[r2SCAN] orthorhombic In [No. 70], no spin: enthalpy of formation = -0.01 eV/atom
[HSE06] orthorhombic Ti3Ir [No. 71]: enthalpy of formation = -0.64 eV/atom
[r2SCAN] rhombohedral HfZr2Ti5N8 [No. 160]: enthalpy of formation = -1.90 eV/atom
[r2SCAN] triclinic Cs2K2Cd3O5 [No. 2]: enthalpy of formation = -1.28 eV/atom
[r2SCAN] rhombohedral NaUN2 [No. 166]: enthalpy of formation = -1.27 eV/atom
[r2SCAN] tetragonal Y2Cu4GaGe3 [No. 115]: enthalpy of formation = -0.54 eV/atom
[r2SCAN] triclinic Sr3Al3N5 [No. 2]: enthalpy of formation = -1.29 eV/atom
[r²SCAN+rVV10] monoclinic Cs2Pb2USe6 [No. 12]: enthalpy of formation = -1.11 eV/atom
[r2SCAN] monoclinic Al2WO5 [No. 14]: enthalpy of formation = -2.80 eV/atom
[r2SCAN] Ti6Sn2Si [P-62m]: enthalpy of formation = -0.51 eV/atom
[r²SCAN+rVV10] chalcopyrite CdGeAs2 [No. 122]: enthalpy of formation = -0.13 eV/atom [experimental value: formation enthalpy = -64.8 kJ/mol]
[r2SCAN] La8Mg2Al [C2/m]: enthalpy of formation = -0.10 eV/atom
[r2SCAN] orthorhombic Sc5Re2C7 [No. 65]: enthalpy of formation = -0.61 eV/atom
[r2SCAN] rhombohedral CaReF6 [No. 148]: enthalpy of formation = -3.06 eV/atom
[MACE-MPA-0 (machine-learned potential)] HfZr3O8 [R-3m]: enthalpy of formation = -3.50 eV/atom
[r2SCAN] LiCdP [R-3m]: enthalpy of formation = -0.53 eV/atom
[OFR2] tetragonal SrCaMg4In2O2 [No. 123], 2 + 2 superlattice (remark: doubtful: it includes the strain energy of another functional's geometry): enthalpy of formation = -1.07 eV/atom
[rev-vdW-DF2] PdCrO2 [R-3m]: enthalpy of formation = -1.49 eV/atom
[r2SCAN] LaMg4Ru [Pmma]: enthalpy of formation = -0.16 eV/atom
[PBEsol] Ca4MgAg [P4/mmm]: enthalpy of formation = -0.12 eV/atom
[r²SCAN+rVV10] C10H10F4N3NbO [Cc]: enthalpy of formation = -0.73 eV/atom
[r2SCAN] W2VMo [Fm-3m]: enthalpy of formation = -0.08 eV/atom
[r2SCAN] monoclinic La4RuPt [No. 15]: enthalpy of formation = -0.58 eV/atom
[r2SCAN] monoclinic Na2In2SiS6 [No. 9]: enthalpy of formation = -1.03 eV/atom
[r2SCAN] Mg3Au2Zn4 [C2/m]: enthalpy of formation = -0.27 eV/atom
[r2SCAN] Mo3As7 [Im-3m]: enthalpy of formation = -0.16 eV/atom
[r²SCAN+rVV10] triclinic C18H16CuNa2O16 [No. 2]: enthalpy of formation = -0.79 eV/atom
[r²SCAN+rVV10] triclinic C9H10EuNO12 [No. 2]: enthalpy of formation = -1.02 eV/atom
[r²SCAN+U] orthorhombic NiTe2O5 [No. 60]: enthalpy of formation = -1.19 eV/atom
[r2SCAN] Nb4MnSi [P4/mcc]: enthalpy of formation = -0.24 eV/atom
[PBEsol+D3] rhombohedral CsRb2Na3As2 [No. 166] (remark: doubtful: it includes the strain energy of another functional's geometry): enthalpy of formation = -0.32 eV/atom
[r2SCAN] monoclinic Ho2Fe2Si2C [No. 12]: enthalpy of formation = -0.64 eV/atom